Computed values

tetragonal tantalum niobium nitride (TaNbN) (P4/nmm, tetragonal); HSE06 hybrid DFT; calculated E_gap: 0.0 eV